{"compound": "TaNiP", "space_group": "Pnma", "method": "r2SCAN + spin-orbit coupling", "remark": "The undoped crystal's own electrons and holes change the coefficient by 10 μV/K or more up to 10²¹ per cm³ at 300 K, up to 10²¹ at 600 K and up to 10²¹ at 900 K, and the second set's often at heavier doping and lower temperature too. Those values hang on the overlap, and on giving electrons and holes the same relaxation time. r2SCAN can close a real gap. HSE06 gives these bands no gap", "thermoelectric power of the undoped crystal at 300 K [uV/K]": 23, "thermoelectric power of the undoped crystal at 600 K [uV/K]": 13, "thermoelectric power of the undoped crystal at 900 K [uV/K]": 5}
{"compound": "calcium boride (CaB6)", "space_group": "Pm-3m", "method": "HSE06 + spin-orbit coupling", "thermoelectric power of the undoped crystal at 300 K [uV/K]": 1, "thermoelectric power of the undoped crystal at 600 K [uV/K]": 4, "thermoelectric power of the undoped crystal at 900 K [uV/K]": 4}
{"compound": "IrSb3", "space_group": "Im-3", "method": "r2SCAN + spin-orbit coupling", "remark": "The undoped crystal's own electrons and holes change the coefficient by 10 μV/K or more up to 10¹⁸ per cm³ at 600 K and up to 10¹⁸ at 900 K, and the second set's often at heavier doping and lower temperature too. Those values hang on the gap, and on giving electrons and holes the same relaxation time. HSE06 gives these bands a gap of 0.70 eV", "thermoelectric power of the undoped crystal at 300 K [uV/K]": 248, "thermoelectric power of the undoped crystal at 600 K [uV/K]": 149, "thermoelectric power of the undoped crystal at 900 K [uV/K]": 126}
{"compound": "NdCuW2O8", "space_group": "P-1", "method": "r2SCAN + spin-orbit coupling", "remark": "The undoped crystal's own electrons and holes change the coefficient by 10 μV/K or more up to 10¹⁸ per cm³ at 900 K, and the second set's often at heavier doping and lower temperature too. Those values hang on the gap, and on giving electrons and holes the same relaxation time. r2SCAN usually makes a gap too narrow. In the DFT code and without spin-orbit coupling, HSE06 gives these bands a gap of 2.52 eV", "thermoelectric power of the undoped crystal at 900 K [uV/K]": -552}
{"compound": "BaBi2O5", "space_group": "Cmcm", "method": "r2SCAN + spin-orbit coupling", "remark": "The undoped crystal's own electrons and holes change the coefficient by 10 μV/K or more up to 10²⁰ per cm³ at 300 K, up to 10²¹ at 600 K and up to 10²¹ at 900 K, and the second set's often at heavier doping and lower temperature too. Those values, of which some even have their sign reversed, hang on the overlap, and on giving electrons and holes the same relaxation time. r2SCAN can close a real gap. HSE06 gives these bands no gap", "intrinsic S_aa(300 K) [uV/K]": 53, "intrinsic S_aa(600 K) [uV/K]": 58, "intrinsic S_aa(900 K) [uV/K]": 51, "intrinsic S_bb(300 K) [uV/K]": -50, "intrinsic S_bb(600 K) [uV/K]": -33, "intrinsic S_bb(900 K) [uV/K]": -29}
{"compound": "LaOSe", "space_group": "Cmce", "method": "HSE06 + spin-orbit coupling", "intrinsic S_aa(900 K) [uV/K]": -133, "intrinsic S_bb(900 K) [uV/K]": -116, "intrinsic c-axis thermopower at 900 K [uV/K]": -138}
{"compound": "CoSc7Br12", "space_group": "R-3", "method": "HSE06 + spin-orbit coupling", "remark": "The electrons are so heavy that they may hop rather than move in bands, which the calculation assumes", "thermoelectric power of the undoped crystal at 300 K [uV/K]": 510, "thermoelectric power of the undoped crystal at 600 K [uV/K]": 316, "thermoelectric power of the undoped crystal at 900 K [uV/K]": 238}
{"compound": "BaSrAg2As2", "space_group": "P-3m1", "method": "r2SCAN + spin-orbit coupling", "remark": "The undoped crystal's own electrons and holes change the coefficient by 10 μV/K or more up to 10¹⁸ per cm³ at 600 K and up to 10¹⁹ at 900 K, and the second set's often at heavier doping and lower temperature too. Those values hang on the gap, and on giving electrons and holes the same relaxation time. r2SCAN usually makes a gap too narrow. HSE06 gives these bands a gap of 0.52 eV", "thermoelectric power of the undoped crystal at 300 K [uV/K]": -183, "thermoelectric power of the undoped crystal at 600 K [uV/K]": 62, "thermoelectric power of the undoped crystal at 900 K [uV/K]": 78}
{"compound": "La3RuI3", "space_group": "P21/m", "method": "r2SCAN + spin-orbit coupling", "remark": "The undoped crystal's own electrons and holes change the coefficient by 10 μV/K or more up to 10²⁰ per cm³ at 300 K, up to 10²⁰ at 600 K and up to 10²¹ at 900 K, and the second set's often at heavier doping and lower temperature too. Those values hang on the overlap, and on giving electrons and holes the same relaxation time. r2SCAN can close a real gap. HSE06 gives these bands a gap of 0.14 eV", "undoped Seebeck coefficient along the third-best conducting direction at 300 K [uV/K]": 40, "undoped Seebeck coefficient along the third-best conducting direction at 600 K [uV/K]": 78, "undoped Seebeck coefficient along the third-best conducting direction at 900 K [uV/K]": 78}
{"compound": "ordered Ba1.5Ca0.5Ge", "space_group": "Ibam", "method": "HSE06 + spin-orbit coupling", "intrinsic c-axis thermopower at 300 K [uV/K]": -192, "intrinsic c-axis thermopower at 600 K [uV/K]": -146, "intrinsic c-axis thermopower at 900 K [uV/K]": -111}
{"compound": "SmBi2O4Cl", "space_group": "P4/mmm", "method": "r2SCAN + spin-orbit coupling", "intrinsic S_aa(900 K) [uV/K]": -608, "intrinsic c-axis thermopower at 900 K [uV/K]": -543}
{"compound": "Zn2Si2SbAs3", "space_group": "C2", "method": "r2SCAN + spin-orbit coupling", "remark": "The undoped crystal's own electrons and holes change the coefficient by 10 μV/K or more up to 10¹⁸ per cm³ at 900 K, and the second set's often at heavier doping and lower temperature too. Those values hang on the gap, and on giving electrons and holes the same relaxation time. r2SCAN usually makes a gap too narrow. HSE06 gives these bands a gap of 1.29 eV", "intrinsic thermopower along the most conductive direction at 600 K [uV/K]": -310, "intrinsic thermopower along the most conductive direction at 900 K [uV/K]": -205, "S (undoped, second-best conducting axis, 600 K) [uV/K]": -322, "S (undoped, second-best conducting axis, 900 K) [uV/K]": -215, "undoped Seebeck coefficient along the third-best conducting direction at 600 K [uV/K]": -104, "undoped Seebeck coefficient along the third-best conducting direction at 900 K [uV/K]": -66}
{"compound": "AgPt2Se3", "space_group": "P-3m1", "method": "r2SCAN + spin-orbit coupling", "remark": "The undoped crystal's own electrons and holes change the coefficient by 10 μV/K or more up to 10¹⁹ per cm³ at 300 K, up to 10²⁰ at 600 K and up to 10²¹ at 900 K, and the second set's often at heavier doping and lower temperature too. Those values, of which some even have their sign reversed, hang on the gap, and on giving electrons and holes the same relaxation time. r2SCAN usually makes a gap too narrow. HSE06 gives these bands a gap of 0.55 eV", "intrinsic S_aa(300 K) [uV/K]": -377, "intrinsic S_aa(600 K) [uV/K]": -247, "intrinsic S_aa(900 K) [uV/K]": -209, "intrinsic c-axis thermopower at 300 K [uV/K]": -216, "intrinsic c-axis thermopower at 600 K [uV/K]": -126, "intrinsic c-axis thermopower at 900 K [uV/K]": -101}
{"compound": "ordered InAs0.5P0.5", "space_group": "P-4m2", "method": "r2SCAN + spin-orbit coupling", "remark": "The undoped crystal's own electrons and holes change the coefficient by 10 μV/K or more up to 10¹⁸ per cm³ at 600 K and up to 10¹⁹ at 900 K, and the second set's often at heavier doping and lower temperature too. Those values hang on the gap, and on giving electrons and holes the same relaxation time. r2SCAN usually makes a gap too narrow. HSE06 gives these bands a gap of 0.81 eV", "thermoelectric power of the undoped crystal at 300 K [uV/K]": -720, "thermoelectric power of the undoped crystal at 600 K [uV/K]": -337, "thermoelectric power of the undoped crystal at 900 K [uV/K]": -210}
{"compound": "ZnGaAlTe3Se", "space_group": "P1", "method": "r2SCAN + spin-orbit coupling", "intrinsic thermopower along the most conductive direction at 900 K [uV/K]": -48, "S (undoped, second-best conducting axis, 900 K) [uV/K]": -74, "undoped Seebeck coefficient along the third-best conducting direction at 900 K [uV/K]": -389}
{"compound": "Ba5ZrN4F2", "space_group": "Amm2", "method": "HSE06 + spin-orbit coupling", "intrinsic S_aa(900 K) [uV/K]": -858, "intrinsic S_bb(900 K) [uV/K]": -436, "intrinsic c-axis thermopower at 900 K [uV/K]": 18}
{"compound": "CuInGeSe4", "space_group": "I-4", "method": "HSE06 + spin-orbit coupling", "intrinsic S_aa(900 K) [uV/K]": -644, "intrinsic c-axis thermopower at 900 K [uV/K]": -452}
{"compound": "CuHg2BS4", "space_group": "I-4", "method": "HSE06 + spin-orbit coupling", "thermoelectric power of the undoped crystal at 900 K [uV/K]": -474}
{"compound": "niobium(IV) bromide (NbBr4)", "space_group": "C2/m", "method": "r2SCAN + spin-orbit coupling", "remark": "The undoped crystal's own electrons and holes change the coefficient by 10 μV/K or more up to 10¹⁸ per cm³ at 600 K and up to 10¹⁹ at 900 K, and the second set's often at heavier doping and lower temperature too. Those values, of which some even have their sign reversed, hang on the gap, and on giving electrons and holes the same relaxation time. r2SCAN usually makes a gap too narrow. HSE06 gives these bands a gap of 1.75 eV; The holes are so heavy that they may hop rather than move in bands, which the calculation assumes", "intrinsic thermopower along the most conductive direction at 600 K [uV/K]": -936, "intrinsic thermopower along the most conductive direction at 900 K [uV/K]": -653, "S (undoped, second-best conducting axis, 600 K) [uV/K]": -566, "S (undoped, second-best conducting axis, 900 K) [uV/K]": -371, "undoped Seebeck coefficient along the third-best conducting direction at 600 K [uV/K]": -797, "undoped Seebeck coefficient along the third-best conducting direction at 900 K [uV/K]": -568}
{"compound": "SbTeSe", "space_group": "C2/m", "method": "HSE06 + spin-orbit coupling", "intrinsic thermopower along the most conductive direction at 300 K [uV/K]": -230, "intrinsic thermopower along the most conductive direction at 600 K [uV/K]": -182, "intrinsic thermopower along the most conductive direction at 900 K [uV/K]": -183, "S (undoped, second-best conducting axis, 300 K) [uV/K]": 322, "S (undoped, second-best conducting axis, 600 K) [uV/K]": 191, "S (undoped, second-best conducting axis, 900 K) [uV/K]": 164}
{"compound": "ordered CdSe0.5S0.5", "space_group": "P3m1", "method": "r2SCAN + spin-orbit coupling", "intrinsic S_aa(600 K) [uV/K]": -657, "intrinsic S_aa(900 K) [uV/K]": -442, "intrinsic c-axis thermopower at 600 K [uV/K]": -937, "intrinsic c-axis thermopower at 900 K [uV/K]": -633}
{"compound": "hexagonal trilithium phosphide", "space_group": "P63/mmc", "method": "HSE06 + spin-orbit coupling", "thermoelectric power of the undoped crystal at 900 K [uV/K]": -380}
{"compound": "Ag2ZnGeTe4", "space_group": "I-4", "method": "r2SCAN + spin-orbit coupling", "remark": "The undoped crystal's own electrons and holes change the coefficient by 10 μV/K or more up to 10¹⁹ per cm³ at 600 K and up to 10¹⁹ at 900 K, and the second set's often at heavier doping and lower temperature too. Those values, of which some even have their sign reversed, hang on the gap, and on giving electrons and holes the same relaxation time. r2SCAN usually makes a gap too narrow. HSE06 gives these bands a gap of 0.72 eV", "intrinsic S_aa(300 K) [uV/K]": -301, "intrinsic S_aa(600 K) [uV/K]": -118, "intrinsic S_aa(900 K) [uV/K]": -61, "intrinsic c-axis thermopower at 300 K [uV/K]": -128, "intrinsic c-axis thermopower at 600 K [uV/K]": -46, "intrinsic c-axis thermopower at 900 K [uV/K]": 18}
{"compound": "HoAgSn", "space_group": "P63mc", "method": "HSE06 hybrid DFT", "intrinsic S_aa(300 K) [uV/K]": -11, "intrinsic S_aa(600 K) [uV/K]": -20, "intrinsic S_aa(900 K) [uV/K]": -26, "intrinsic c-axis thermopower at 300 K [uV/K]": -10, "intrinsic c-axis thermopower at 600 K [uV/K]": -19, "intrinsic c-axis thermopower at 900 K [uV/K]": -25}
{"compound": "ScZn3P3", "space_group": "P63/mmc", "method": "r2SCAN + spin-orbit coupling", "remark": "The undoped crystal's own electrons and holes change the coefficient by 10 μV/K or more up to 10¹⁹ per cm³ at 600 K and up to 10²⁰ at 900 K, and the second set's often at heavier doping and lower temperature too. Those values hang on the gap, and on giving electrons and holes the same relaxation time. r2SCAN usually makes a gap too narrow", "thermoelectric power of the undoped crystal at 300 K [uV/K]": 96, "thermoelectric power of the undoped crystal at 600 K [uV/K]": 32}
{"compound": "O1-nickel(IV) oxide", "space_group": "P-3m1", "method": "r2SCAN+U + spin-orbit coupling", "remark": "The undoped crystal's own electrons and holes change the coefficient by 10 μV/K or more up to 10¹⁸ per cm³ at 900 K, and the second set's often at heavier doping and lower temperature too. Those values hang on the gap, and on giving electrons and holes the same relaxation time. HSE06 gives these bands a gap of 2.49 eV", "intrinsic S_aa(900 K) [uV/K]": -416, "intrinsic c-axis thermopower at 900 K [uV/K]": -364}
{"compound": "discandium trisulfide (Sc2S3)", "space_group": "C2/m", "method": "r2SCAN + spin-orbit coupling", "thermoelectric power of the undoped crystal at 600 K [uV/K]": -290, "thermoelectric power of the undoped crystal at 900 K [uV/K]": -198}
{"compound": "Ag2CdSiTe4", "space_group": "I-42m", "method": "HSE06 + spin-orbit coupling", "intrinsic S_aa(600 K) [uV/K]": -500, "intrinsic S_aa(900 K) [uV/K]": -339, "intrinsic c-axis thermopower at 600 K [uV/K]": -457, "intrinsic c-axis thermopower at 900 K [uV/K]": -279}
{"compound": "NaPdPS4", "space_group": "I4/mcm", "method": "r2SCAN + spin-orbit coupling", "remark": "The undoped crystal's own electrons and holes change the coefficient by 10 μV/K or more up to 10¹⁸ per cm³ at 900 K, and the second set's often at heavier doping and lower temperature too. Those values hang on the gap, and on giving electrons and holes the same relaxation time. r2SCAN usually makes a gap too narrow. HSE06 gives these bands a gap of 2.25 eV", "intrinsic S_aa(900 K) [uV/K]": -387, "intrinsic c-axis thermopower at 900 K [uV/K]": -506}
{"compound": "Ba2ZnAs2", "space_group": "Ibam", "method": "HSE06 + spin-orbit coupling", "thermoelectric power of the undoped crystal at 600 K [uV/K]": -4, "thermoelectric power of the undoped crystal at 900 K [uV/K]": 11}
{"compound": "Cu2CdSiSe4", "space_group": "I-42m", "method": "HSE06 + spin-orbit coupling", "thermoelectric power of the undoped crystal at 900 K [uV/K]": -532}
{"compound": "Ru2B3", "space_group": "P63/mmc", "method": "r2SCAN + spin-orbit coupling", "remark": "The undoped crystal's own electrons and holes change the coefficient by 10 μV/K or more up to 10²¹ per cm³ at 300 K, up to 10²¹ at 600 K and up to 10²¹ at 900 K, and the second set's often at heavier doping and lower temperature too. Those values hang on the overlap, and on giving electrons and holes the same relaxation time. r2SCAN can close a real gap", "thermoelectric power of the undoped crystal at 300 K [uV/K]": 2}